Computed values

HSE06 predicts that BaS3 in Aea2 has a conventional cell volume (Z = 4) of 462.5 Å³.